Calculated properties

1. B33 ZrPt: r2SCAN+D3 volume of the conventional unit cell 151.0 Å³, number of atoms in the cell 8
2. ZrNiIn (space group P-62m): r²SCAN conventional cell volume (9 atoms) 158.9 Å³, volume per atom 17.66 Å³